First-principles data

With r2SCAN, we obtain for intermetallic RuRh in C2/m a unit-cell volume (24 atoms) of 326.6 Å³.
Calculations on intermetallic RuPt$_{2}$ in P-3m1 with optB88-vdW yield a unit-cell volume (3 atoms) of 45.32 Å³.
With r2SCAN+U, we obtain for MnO in P42/mnm a unit-cell volume of 111.4 Å³ and a number of atoms in the cell of 8.
With PBE+D3(BJ), we obtain for HfO$_{2}$ (hafnium dioxide) in P-3m1 a unit-cell volume (Z = 1) of 41.79 Å³ and a volume per atom of 13.93 Å³.
With r2SCAN+U, we obtain for nickel tin fluoride (NiSnF$_{4}$) in P-1 a unit-cell volume (12 atoms) of 160.7 Å³.
With PBEsol, we obtain for TiSiCO6 in P2 a unit-cell volume (9 atoms) of 120.3 Å³ and a volume per atom of 13.36 Å³.
With GFN1-xTB (tight binding), we obtain for α-titanium a unit-cell volume of 36.52 Å³ and a number of atoms in the cell of 2.
With mBEEF, we obtain for intermetallic Sc$_{2}$AuIn in P4/mmm a unit-cell volume of 84.37 Å³ and a number of atoms in the cell of 4.
With PET-OMat-S (machine-learned potential), we obtain for CaF2-type nickel disilicide a unit-cell volume of 160.0 Å³ and a number of formula units Z of 4.
Calculations on LaPd4Hg in F-43m with PBEsol yield a unit-cell volume of 436.4 Å³, a number of formula units Z of 4 and a volume per atom of 18.18 Å³.
With r2SCAN, we obtain for barium strontium oxide (Ba$_{3}$Sr$_{4}$O$_{7}$) in Immm a unit-cell volume (Z = 2) of 531.4 Å³.
Calculations on intermetallic Mn$_{4}$CoNi$_{15}$ in P4/mmm with PBEsol yield a unit-cell volume (Z = 1) of 214.3 Å³.
With r2SCAN, we obtain for Cu2MgGeSe4 in I-4 a unit-cell volume (16 atoms) of 361.9 Å³.
Calculations on Sc$_{6}$Y$_{2}$CN in Fm-3m with PBE yield a unit-cell volume (40 atoms) of 820.1 Å³ and a volume per atom of 20.50 Å³.
With PBEsol, we obtain for Zr$_{4}$O$_{7}$Se in Pmm2 a unit-cell volume of 161.7 Å³ and a number of formula units Z of 1.
Calculations on KSbO$_{2}$ in C2/c with HSE06 yield a unit-cell volume (Z = 4) of 312.8 Å³.
With SCAN, we obtain for RbO in P63/mmc a unit-cell volume (8 atoms) of 163.2 Å³ and a volume per atom of 20.40 Å³.
With r2SCAN-L, we obtain for Ba$_{2}$Al$_{2}$P$_{2}$N in I4/mmm a unit-cell volume of 343.0 Å³ and a number of formula units Z of 2.
Calculations on tungsten rhenium oxide (W$_{2}$ReO$_{9}$) in P-3m1 with PET-MAD-S 1.6 (machine-learned potential) yield a unit-cell volume of 162.0 Å³ and a number of atoms in the cell of 12.
With r2SCAN, we obtain for hafnium germanide (Hf$_{2}$Ge) in I4/mcm a unit-cell volume of 229.1 Å³, a number of atoms in the cell of 12 and a volume per atom of 19.09 Å³.
Calculations on copper scandium indium oxide (Cu$_{2}$ScInO$_{4}$) in P2/m with r2SCAN yield a unit-cell volume (Z = 1) of 105.8 Å³.
With PBEsol, we obtain for Ta$_{3}$GeC in Cmcm a unit-cell volume of 286.5 Å³, a number of formula units Z of 4 and a volume per atom of 14.33 Å³.
With PW91, we obtain for zirconium titanium nitride (ZrTi$_{7}$N$_{4}$) in Cm a unit-cell volume of 311.0 Å³ and a number of formula units Z of 2.
Calculations on WMoS2Se2 in P-6m2 with GFN1-xTB (tight binding) yield a unit-cell volume of 109.2 Å³ and a number of formula units Z of 1.
With r2SCAN, we obtain for Hf2SnSb3 in P-4m2 a unit-cell volume of 142.8 Å³, a number of formula units Z of 1 and a volume per atom of 23.81 Å³.
Calculations on La2Cd4Zn2GaSn in C222 with MS1 yield a unit-cell volume (Z = 2) of 468.8 Å³.
Calculations on intermetallic IrCo$_{8}$ in I4/mmm with HSE06 (remark: doubtful: the cell isn't fully relaxed) yield a unit-cell volume (18 atoms) of 220.0 Å³ and a volume per atom of 12.22 Å³.
With r2SCAN, we obtain for Mn$_{2}$B (dimanganese boride) in I4/mcm a unit-cell volume (Z = 4) of 102.6 Å³.
With r2SCAN, we obtain for intermetallic La$_{2}$Ag$_{5}$PtAl$_{4}$ in Cmmm a unit-cell volume of 479.2 Å³, a number of formula units Z of 2 and a volume per atom of 19.97 Å³.
With r2SCAN, we obtain for Nb3Te4 in P63/m a unit-cell volume (Z = 2) of 370.7 Å³ and a volume per atom of 26.48 Å³.
With rev-vdW-DF2, we obtain for face-centered cubic metallic lead a unit-cell volume (4 atoms) of 134.4 Å³ and a volume per atom of 33.59 Å³.
Calculations on intermetallic Sc$_{2}$Ti$_{2}$MoAl$_{3}$ in I-4m2 with HSE06 yield a unit-cell volume of 276.3 Å³, a number of atoms in the cell of 16 and a volume per atom of 17.27 Å³.